DFT results

compound; space group; method; result
LiNaNbO6Ta; R3; DFT-PBEsol; "cell volume (hexagonal axes) 358.6 Å³; number of formula units Z 3; volume per atom 11.95 Å³"
Ir; -; r²SCAN+rVV10; cell volume (4 atoms) 56.89 Å³
BaZnGa2Ge; I-4m2; BEEF-vdW; cell volume (10 atoms) 234.5 Å³
S7SeTi4; R3m; DFT-PBE; "cell volume (hexagonal axes) 725.8 Å³; number of formula units Z 3"
K2PtF6; P-3m1; DFT-r2SCAN; "cell volume 131.9 Å³; number of formula units Z 1; volume per atom 14.65 Å³"
B8Nb5Ta; C2; DFT-PBEsol; "cell volume 287.7 Å³; number of formula units Z 2"
ordered Ta0.5Nb0.5N; P321; MACE-MPA-0 (machine-learned potential); cell volume (12 atoms) 136.1 Å³
CaRuSn; P4/nmm; r²SCAN+rVV10; "cell volume 140.3 Å³; number of atoms in the cell 6"